InKNaO₄Sc (#160), wavelength: 248, thickness: 2000, diameter: 50, bias: 3, gap: HSE06, bands: semilocal; AMSET (on r²SCAN's bands); photodiode electron mobility μ_n 64.3 cm² V⁻¹ s⁻¹; hole drift mobility in the photodiode 9.3 cm² V⁻¹ s⁻¹
Br₆Hg₃Se₂Zr (#14); AMSET (on r²SCAN's bands); photodiode electron mobility μ_n 4.3 cm² V⁻¹ s⁻¹; hole drift mobility in the photodiode 1.0 cm² V⁻¹ s⁻¹
As₄Ge₂MgZn (#5); AMSET (on r²SCAN's bands); photodiode electron mobility μ_n 5153.6 cm² V⁻¹ s⁻¹; hole drift mobility in the photodiode 516.2 cm² V⁻¹ s⁻¹
ordered BeSe₀.₅S₀.₅ (#31), wavelength: 248, thickness: 2000, diameter: 50, bias: 3, gap: HSE06, bands: semilocal, shift: 0.9; AMSET (on r²SCAN's bands) (remark: with an input set by hand); photodiode electron mobility μ_n 549.6 cm² V⁻¹ s⁻¹; hole drift mobility in the photodiode 252.6 cm² V⁻¹ s⁻¹
Ba2InHO3 (P4/nmm), wavelength: 266, thickness: 1200, diameter: 40, bias: 3, gap: HSE06, bands: semilocal; AMSET (on r²SCAN's bands); photodiode electron mobility μ_n 19.0 cm² V⁻¹ s⁻¹; hole drift mobility in the photodiode 16.0 cm² V⁻¹ s⁻¹
O₁₆PbSn₇ (#69), wavelength: 355, thickness: 2000, diameter: 50, bias: 3, gap: HSE06, bands: semilocal; AMSET (on r²SCAN's bands); photodiode electron mobility μ_n 292.9 cm² V⁻¹ s⁻¹; hole drift mobility in the photodiode 14.1 cm² V⁻¹ s⁻¹